First-principles data

rhombohedral CsKS in No. 166 by mBEEF => average electron effective mass 0.40 mₑ
monoclinic Mg2MnCl6 in No. 12 by vdW-DF-C09 (remark: doubtful) => average electron effective mass 2.39 mₑ
monoclinic ordered GaTe0.5Se0.5 in No. 10 by SCAN+rVV10 (remark: doubtful) => average electron effective mass 0.16 mₑ
monoclinic BaGaNbO5 in No. 15 by DFT-r2SCAN => average electron effective mass 1.04 mₑ
Rb2NaEuBr6 in Fm-3m by r2SCAN+rVV10 => average electron effective mass 5.60 mₑ
cubic Fr2RbBiF6 in No. 225 by DFT-r2SCAN => average electron effective mass 1.00 mₑ
BeHg3Te3S in R3m by TPSS => average electron effective mass 0.06 mₑ
trigonal Sr4B2O6BrCl in No. 156 by DFT-r2SCAN => average electron effective mass 0.52 mₑ
tetragonal Fe2HfF8 in No. 121 by r2SCAN+U => average electron effective mass 5.00 mₑ
orthorhombic LaMg2CrN4 in No. 31 by DFT-r2SCAN => average electron effective mass 2.30 mₑ
Ga5Al2As4P3 in R3m by DFT-r2SCAN => average electron effective mass 0.19 mₑ
tetragonal SrEuGe2N4 in No. 82 by DFT-r2SCAN => average electron effective mass 0.31 mₑ
orthorhombic NaSi3As3 in No. 55 by DFT-r2SCAN => average electron effective mass 0.59 mₑ
Zn4In2As3I5 in Pmm2 by r2SCAN, without spin-orbit coupling => average electron effective mass 0.15 mₑ
orthorhombic RbCuPdF5 in No. 62 by DFT-r2SCAN => average electron effective mass 24.00 mₑ
tetragonal Rb4HfS4 in No. 121 by rMGGAC => average electron effective mass 0.68 mₑ